Simulation summary

DFT-r2SCAN run on TcN (P63/mmc) finished: unit-cell volume = 38.32 Å³, number of formula units Z = 2
mBEEF run on La3OSc (Pm-3m) finished: unit-cell volume (5 atoms) = 132.7 Å³
MACE-MPA-0 (machine-learned potential) run on PbSn2O3 (P21/m) finished: unit-cell volume = 242.0 Å³, number of formula units Z = 2
EAM (force field) run on Au3Mg (I4/mmm) finished: unit-cell volume (8 atoms) = 140.8 Å³
r²SCAN+rVV10 run on Ge2Sc2Te5 (P2_1/m) finished: unit-cell volume (36 atoms) = 1056 Å³
DFT-PBE run on HfZrN2 (P-6m2) finished: unit-cell volume = 47.72 Å³, number of formula units Z = 1, volume per atom = 11.93 Å³
DFT-PBE run on TlBiTe2 (thallium bismuth telluride) (R-3m) finished: unit-cell volume (hexagonal axes, Z = 3) = 435.7 Å³, volume per atom = 36.31 Å³
vdW-DF2 run on Br3HSi (P6_3) finished: unit-cell volume = 314.5 Å³, number of atoms in the cell = 10
r²SCAN+rVV10 run on CsSnTe2 (C2/m) finished: unit-cell volume = 1370 Å³, number of atoms in the cell = 32, volume per atom = 42.80 Å³
rVV10 run on As2Ge2Te5 (P-3m1) finished: unit-cell volume = 261.5 Å³, number of formula units Z = 1, volume per atom = 29.05 Å³
r²SCAN+rVV10 run on TiO2 (P42/nmc) finished: unit-cell volume = 58.37 Å³, number of atoms in the cell = 6
PBE+U run on ZnCdS2 (P-4m2) finished: unit-cell volume = 90.81 Å³, number of atoms in the cell = 4